Simulation summary

formula	symmetry	functional	result
ordered In0.5Ga0.5F3	R-3, #148	DFT-r2SCAN	stiffness coefficient c15 -9.7 GPa
Pd-Cu compound Pd7Cu3	C2/m, #12	DFT-r2SCAN	stiffness coefficient c46 3.3 GPa
HfFeB4 (hafnium iron boride)	Cmmm, #65	DFT-r2SCAN	stiffness coefficient c44 200 GPa; stiffness coefficient c55 165 GPa; stiffness coefficient c66 226 GPa
Y6GeTe2S3	C2/m, #12	DFT-r2SCAN	stiffness coefficient c11 129 GPa; stiffness coefficient c12 39.1 GPa; stiffness coefficient c13 57.2 GPa; stiffness coefficient c22 130 GPa; stiffness coefficient c23 55.8 GPa; stiffness coefficient c33 127 GPa
UIrGe2	Immm	DFT-r2SCAN	stiffness coefficient c44 78.4 GPa; stiffness coefficient c55 44.1 GPa; stiffness coefficient c66 50.6 GPa
Zr-Ti-In compound Zr6TiIn	P4/mmm, #123	DFT-r2SCAN	stiffness coefficient c11 123 GPa; stiffness coefficient c12 86.6 GPa; stiffness coefficient c13 79.0 GPa; stiffness coefficient c33 129 GPa; stiffness coefficient c44 55.1 GPa; stiffness coefficient c66 65.0 GPa
SrYNi2As2 (strontium yttrium nickel arsenide)	P-3m1, #164	DFT-r2SCAN	stiffness coefficient c11 186 GPa; stiffness coefficient c12 86.6 GPa; stiffness coefficient c13 45.9 GPa; stiffness coefficient c33 131 GPa; stiffness coefficient c44 43.7 GPa; stiffness coefficient c14 0.8 GPa
tetragonal CoBa2Si2O7	-	r²SCAN+U and HSE06	stiffness coefficient c11 145 GPa; stiffness coefficient c12 76.6 GPa; stiffness coefficient c13 65.2 GPa; stiffness coefficient c33 135 GPa; stiffness coefficient c44 42.6 GPa; stiffness coefficient c66 45.1 GPa
Zn3BeTe4	P-43m	r²SCAN+rVV10 and r²SCAN	stiffness coefficient c11 79.5 GPa; stiffness coefficient c12 41.8 GPa; stiffness coefficient c44 37.3 GPa
Cs3Rb2TlBr6 (cesium rubidium thallium bromide)	C2/m, #12	r²SCAN+rVV10	stiffness coefficient c46 -3.6 GPa
Sc-Mg-In compound Sc6MgIn	P4/mmm, #123	DFT-r2SCAN	stiffness coefficient c11 90.6 GPa; stiffness coefficient c12 41.6 GPa; stiffness coefficient c13 41.4 GPa; stiffness coefficient c33 94.3 GPa; stiffness coefficient c44 46.6 GPa; stiffness coefficient c66 48.8 GPa
CaGaAs (calcium gallium arsenide)	Cmcm, #63	DFT-r2SCAN	stiffness coefficient c44 44.9 GPa; stiffness coefficient c55 42.4 GPa; stiffness coefficient c66 38.9 GPa
Fe5Ni6Ge (iron nickel germanide)	Immm, #71	DFT-r2SCAN	stiffness coefficient c44 108 GPa; stiffness coefficient c55 113 GPa; stiffness coefficient c66 116 GPa
BiZn2VO6 (bismuth zinc vanadium oxide)	P-1, #2	DFT-r2SCAN	stiffness coefficient c45 2.7 GPa; stiffness coefficient c46 0.0 GPa; stiffness coefficient c56 -3.6 GPa
CaNb2O6 (calcium metaniobate)	Pbam, #55	DFT-r2SCAN	stiffness coefficient c11 194 GPa; stiffness coefficient c12 87.2 GPa; stiffness coefficient c13 103 GPa; stiffness coefficient c22 132 GPa; stiffness coefficient c23 81.1 GPa; stiffness coefficient c33 323 GPa
Ba3Sb4O	P2_1/c, #14	r²SCAN+rVV10	stiffness coefficient c11 43.1 GPa; stiffness coefficient c12 19.7 GPa; stiffness coefficient c13 19.8 GPa; stiffness coefficient c22 40.8 GPa; stiffness coefficient c23 27.0 GPa; stiffness coefficient c33 55.4 GPa